{"formula": "NpH4I5", "sg": "P1", "xc": "r2SCAN+rVV10 shifted to the HSE06 gap", "principal refractive index at 589 nm (16° from a)": 1.77, "index of refraction at 589 nm along a principal axis tilted 25° from b": 2.20, "589 nm refractive index for polarization 52° off the c-axis": 2.99}
{"formula": "VSnTlF6", "sg": "P1", "xc": "r2SCAN+U", "effective density of states in the valence band at 300 K [cm⁻³]": 8.1e+20, "splitting between the top valence band and the next same-spin band [eV]": 0.04, "energy offset to the valence-band maximum of the other spin channel [eV]": 1.26}
{"formula": "AuCu4Pd4", "sg": "I4/mmm", "xc": "r²SCAN", "mean Bader atomic volume of palladium [Å³]": 15.2, "mean Bader atomic volume of copper [Å³]": 11.5, "mean Bader atomic volume of gold [Å³]": 17.2}
{"formula": "Ta2O5", "sg": "Cmmm", "case": "at 6 GPa", "xc": "HSE", "longest Ta bond length in the first coordination shell [Å]": 2.180, "relative volume variation [%]": -2.342}